Simulation summary

Calculations on cubic Ni4CuAgTe8 in F-43m with GGA-PBEsol yield a unit cell volume of 1282 Å³, a number of atoms in the cell of 56 and a volume per atom of 22.89 Å³.